First-principles data

Task: estimate the r2SCAN+U result for rhombohedral NiBi₂YO₆ (space group R3).
Answer: principal component of the electric field gradient at the yttrium site 4.89 ×10²¹ V/m², η_Q(Y) 0.00, principal component of the electric field gradient at the nickel site 0.20 ×10²¹ V/m², η_Q(Ni) 0.00, Ni quadrupolar coupling constant C_Q (absolute value) 0.794 MHz and highest pure quadrupole resonance frequency of nickel 0.397 MHz